DFT results

Calculations on SrCu₂Ga₅ (space group Immm, No. 71) with r2SCAN yield a formation energy of -0.30 eV/atom.
Calculations on a sulfur atom occupying a fluorine lattice site (SF) in Te₂O₃F₂ (space group P-1, No. 2) (2i, frac. coords. 0.18 0.46 0.71, growth conditions minimizing the defect's E_form) with r2SCAN+rVV10 with HSE06 band edges (remark: further charges may be stable) yield a formation energy with Fermi level in mid gap of 1.90 eV.
Calculations on Mg₂Co₂Al (space group Immm, No. 71) with r2SCAN yield a field gradient Vzz (Mg) of -1.21 ×10²¹ V/m², a field gradient's asymmetry (Mg) of 0.87, a quadrupole coupling size (Mg) of 5.81 MHz, a highest NQR line (Mg) of 1.57 MHz, a field gradient Vzz (Co) of -3.06 ×10²¹ V/m² and a field gradient's asymmetry (Co) of 0.54.
With r2SCAN, we obtain for TiFe12 (space group I4/mmm) a bulk modulus of 155 GPa.
Calculations on Ca₂HgO₂I₂ (space group C2/m, No. 12) (with the lattice vectors of Ca₂HgO₂Br₂) with MGGAC yield a hole mass (harmonic mean over directions) of 0.562 m_e.
Calculations on Ca6Cu2Sn7 (space group C2/m) with r2SCAN yield a resistivity times mean free path along worst axis of 280 ×10⁻¹⁶ Ω m².
Calculations on P21/m HfS3(001) on R-3c IrF3(10-14) with r2SCAN+rVV10 with HSE06 band edges yield a valence offset (film less substrate) of -0.88 eV and a conduction offset (film less substrate) of -2.17 eV.
With r2SCAN, we obtain for LiRhZnSn (space group F-43m) a states at the Fermi level per eV per atom of its element (Rh 4d) of 0.53, a states at the Fermi level per eV per atom of its element (Zn 3d) of 0.011, a states at the Fermi level per eV per atom of its element (Sn 5s) of 0.047 and a states at the Fermi level per eV per atom of its element (Sn 5p) of 0.52.
Calculations on Ba₂Pd₄Zn₃Ga (space group P-4m2, No. 115) with mBEEF yield a density of states within about 0.2 eV of the Fermi level of 0.448 states/eV per atom.
With HSE06, we obtain for interstitial H in YAlO3 (space group Pnma) a transition level above valence band (+1/-1) of 4.68 eV and a transition level below conduction band (+1/-1) of 2.75 eV.
Calculations on LaCuTe₂ (space group P2₁/c, No. 14) with r2SCAN+rVV10 yield a calculated band gap of 0.85 eV.
Calculations on LaIr₂Zn₄ (space group P4₂/mnm, No. 136) with r2SCAN yield a bulk modulus of 121 GPa.